Simulation summary

LDA predicts that half-Heusler YNiBi has a unit cell volume (12 atoms) of 254.2 Å³.
PBEsol gives orthorhombic GeZnSnO₄ in Imma a unit cell volume of 359.5 Å³ and a number of atoms in the cell of 28.
r²SCAN predicts that rhombohedral ScNb₂B₄C in R3̄m has a unit cell volume (hexagonal axes, Z = 3) of 239.3 Å³.
PBEsol predicts that trigonal BiTe₂ in P3̄m1 has a unit cell volume of 97.50 Å³ and a number of formula units Z of 1.
PBEsol gives Ti2TaNbNi2Al10 in I4/mmm a unit cell volume (32 atoms) of 480.3 Å³.
r²SCAN gives hexagonal ScNiAs in P6̄2m a unit cell volume of 136.6 Å³, a number of formula units Z of 3 and a volume per atom of 15.18 Å³.
PBEsol predicts that orthorhombic InAl₂P₃ in Imm2 has a unit cell volume (12 atoms) of 263.3 Å³.
PET-OMat-S (machine-learned potential) gives tetragonal VFePt₂ in P4/mmm a unit cell volume (Z = 1) of 55.81 Å³ and a volume per atom of 13.95 Å³.